Task: estimate the r2SCAN result for Y₂CoMnCSi₂ (#8) (-1% uniaxial strain along [001]).
Answer: calculated band gap E_g 0.0 eV